Computed values

crystal & symmetry & theory & remark & result \\
\hline
rhombohedral MnNi$_{4}$Ga$_{2}$Al & R$\bar{3}$m, rhombohedral & r2SCAN meta-GGA & - & unit-cell volume (hexagonal axes) 285.8 Å³; number of atoms in the cell 24 \\
B2 NiMn & Pm$\bar{3}$m, cubic & GGA-PBE & - & unit-cell volume (Z = 1) 24.83 Å³ \\
orthorhombic ScInN$_{2}$ & Pmma, orthorhombic & SCAN+rVV10 & - & unit cell volume 112.0 Å³; number of formula units Z 2 \\
Sr2ReO4 & I4/mmm & HSE06 hybrid DFT & - & unit cell volume (14 atoms) 196.1 Å³ \\
V3Re5 & P4/mmm & OFR2 & - & cell volume V (Z = 1) 111.2 Å³; volume per atom 13.90 Å³ \\
LaOBr & P4/nmm & revPBE & it relaxed far from the starting structure & volume of the conventional unit cell (6 atoms) 186.1 Å³ \\
orthorhombic PtZn & Pmmn, orthorhombic & PET-OMAD-S (machine-learned potential) & - & unit-cell volume 57.03 Å³; number of atoms in the cell 4 \\
tetragonal Nb$_{8}$Te$_{3}$Se & I4mm, tetragonal & rVV10 & - & cell volume V 527.0 Å³; number of formula units Z 2 \\
CaCd2As2 & P-3m1 & HSEsol & - & conventional cell volume (Z = 1) 117.4 Å³ \\
FrRb2SiF7 & P4/mbm & r2SCAN meta-GGA & - & volume of the conventional unit cell (Z = 2) 387.4 Å³ \\
tetragonal Ni$_{5}$GaAs & P4/mmm, tetragonal & optB86b-vdW & - & unit cell volume (Z = 1) 84.66 Å³ \\
Ti2GaN & R-3m & r2SCAN meta-GGA & - & conventional cell volume (hexagonal axes) 155.1 Å³; number of atoms in the cell 12 \\